Simulation summary

Ba2 O4 Pd1 (#65) / vdW-DF3-opt1 / conventional cell volume: 272.0 Å³ / number of formula units Z: 2
Cd2 S1 Te1 (#156) / PBE+D3 / conventional cell volume: 120.1 Å³ / number of atoms in the cell: 4